Computed values

ZnCd5O6 [P2/m] / DFT (PBE) / volume of the unit cell (Z = 1): 157.2 Å³